Calculated properties

Cs2GeO2 [P-1]; r2SCAN+rVV10; ΔE_hull: 64 meV/atom; E_coh per atom: 3.87 eV atom⁻¹; density: 4.89 g/cc
NdMgPt [P-62m], (0001) surface plane, Mg3Pt2-terminated, with Nd3Pt beneath; r²SCAN; work function φ: 3.52 eV
CdAlBiTe [R3m], temperature: 300, mass of: Bi, mass: 75.0; Boltzmann equation in r2SCAN+rVV10, with Bi's mass set to 75; directionally averaged κL at 300 K from the r2SCAN phonon BTE with one element's mass altered: 6.21 W m-1 K-1; lattice thermal conductivity along the most conductive direction at 300 K (BTE, r2SCAN, atomic mass of one element changed): 6.60 W m-1 K-1; lattice thermal conductivity along the least conductive direction at 300 K (BTE, r2SCAN, one element's atomic mass modified): 5.42 W m-1 K-1; lattice thermal conductivity anisotropy κ_max/κ_min at 300 K with one element's mass changed (BTE, r2SCAN): 1.22; direction-averaged κL at 300 K without isotope scattering (r2SCAN phonon BTE, modified atomic mass for one element): 6.29 W m-1 K-1; average frequency-normalised phonon broadening at 300 K from Boltzmann transport in r2SCAN with a modified mass for one element: 1.30 %
Zr3CSe3 [P21/m]; r²SCAN; plasma frequency ωp: 2.12 eV; rms electron group velocity at EF: 3.92 ×10⁵ m/s; λ × ρ0: 47.2 ×10⁻¹⁶ Ω m²; minimum unscreened plasma frequency: 0.63 eV; ωp,max: 3.47 eV; electrical resistivity times electron mean free path (ρ·λ) for transport along the best axis: 18.3 ×10⁻¹⁶ Ω m²
SrInBi [P3m1]; r²SCAN; lowest ω_opt(Γ) (< 0 if imaginary): 89.27 cm-1; average lattice thermal conductivity at 300 K: 2.544 W m-1 K-1; in-plane (⊥ c) lattice thermal conductivity at 300 K: 2.701 W m-1 K-1; c-axis κ_lat at 300 K: 2.232 W m-1 K-1; average lattice thermal conductivity of the isotopically pure crystal at 300 K: 2.546 W m-1 K-1
AuCu3-type ScIn3 [Pm-3m]; r²SCAN; average QTAIM atomic volume of Sc: 13.3 Å^3; average QTAIM atomic volume of In: 25.8 Å^3
CuAlSeS [I212121]; HSE; electronic part of the relative permittivity (εel): 5.89; optical index n: 2.43; birefringence: 0.004; reflectance in the transparent region below the gap: 0.173; electronic polarisability: 11.8 Å³ per formula unit
CrIr3 [Pm-3m], vanadium on the chromium site, on 1 of 8 sublattice sites; mTASK; electronic DOS in a window of about ±0.4 eV centered on the Fermi energy: 0.689 states/eV per atom; spin polarization around the Fermi energy: 28.63 %; net μ_spin per cell: 11.68 Bohr magnetons; highest spin moment of any atom: 3.098 Bohr magnetons
VRh5Zn4 [P4/mmm]; r²SCAN; σ_abs/V for a small spherical nanoparticle in water at λ = 400–700 nm: 14 μm²/μm³; σ_abs/V for a small spherical nanoparticle in water at λ = 700–1350 nm: 5.4 μm²/μm³
P4/mmm MnIr(110) on Pm-3m YZn(110); r2SCAN+rVV10; work of separation W_sep: 3.65 J/m²; smallest cross-interface atomic separation: 2.55 Å; contact potential difference: 1.15 eV
Ba3LaRu2O9 [P63/mmc], sulfur on the oxygen site (6-fold site), on 1 of 18 sublattice sites; PBEsol0 (remark: doubtful: the cell isn't fully relaxed); calculated largest Eg near the Fermi energy: 1.232 eV; calculated HOMO-LUMO gap: 1.232 eV; net μ_spin per cell: 6 Bohr magnetons; highest spin moment of any atom: 0.890 Bohr magnetons
TaNb2Te6 [C2/m]; r2SCAN+rVV10; shear modulus: 26 GPa; Young's modulus of elasticity: 64 GPa
B4AsP3 [Cm]; GGA-PBEsol; static dielectric constant: 9.6
Ca2Pt3InGa4 [P-4m2]; r²SCAN; elastic stiffness constant C11: 120 GPa; elastic stiffness constant C12: 75.7 GPa; elastic stiffness constant C13: 91.5 GPa; elastic stiffness constant C33: 156 GPa; elastic stiffness constant C44: 31.9 GPa; elastic stiffness constant C66: 24.0 GPa
La3Mg2Au3Al [Amm2]; r²SCAN; lanthanum 5d occupation number per atom: 2.4; La 5d-band center vs. EF (occupied states): -2.15 eV; lanthanum 4f occupation number per atom: 0.2; La 4f-band center vs. EF (occupied states): -1.76 eV; gold 5d occupation number per atom: 9.6; Au 5d-band center vs. EF (occupied states): -5.13 eV
BiCuMo2O8 [P1]; r²SCAN (remark: without LO-TO splitting); highest-frequency Γ mode without LO–TO splitting: 856 cm-1